First-principles data

crystal & symmetry & theory & result \\
\hline
KNbO2F2 & Ama2 & r²SCAN & conventional cell volume (Z = 4) 373.7 Å³; volume per atom 15.57 Å³ \\
Cu2Sb & Fm-3m & OFR2 & cell volume (Z = 4) 213.7 Å³ \\
HgFeAl4Se8 & F-43m & PET-OMat-S (machine-learned potential) & unit cell volume (56 atoms) 1271 Å³ \\
K2AuNbO4 & P-6m2 & MACE-MPA-0 (machine-learned potential) & volume of the conventional unit cell (Z = 1) 141.9 Å³; volume per atom 17.73 Å³ \\